BaLaRuO4 in I4mm
functional: DFT-PBEsol
energy of formation: -2.4 eV per atom

Ga3O2N in Pnma
functional: DFT-r2SCAN
energy of formation: -1.3 eV per atom

Y2Se2Te in Immm, no. 71
functional: DFT (LDA)
energy of formation: -1.8 eV per atom

MoZrHf2N2 in Amm2, no. 38
functional: PET-OMat-S (machine-learned potential)
energy of formation: -1.1 eV per atom

Cu2TiGa in F-43m
functional: DFT-r2SCAN
energy of formation: -0.2 eV per atom

In4Pt2Mg in R-3m, no. 166
functional: DFT-r2SCAN
energy of formation: -0.5 eV per atom

AlMn8Hf3 in Cm, no. 8
functional: DFT-r2SCAN
energy of formation: -0.1 eV per atom

CuAs2Se in P3m1, no. 156
functional: r2SCAN+rVV10
energy of formation: -0.1 eV per atom

CuRb2Br2Cl4 in I4/mmm, no. 139
functional: r2SCAN+rVV10
energy of formation: -1.3 eV per atom

InCd6Mg11Se6S12 in P1, no. 1
functional: DFT-r2SCAN
energy of formation: -1.3 eV per atom

AgTl3Rb4Cl8 in R-3m, no. 166
functional: r2SCAN+rVV10
energy of formation: -1.6 eV per atom

B4NP2As in Pm
functional: r2SCAN+rVV10
energy of formation: -0.2 eV per atom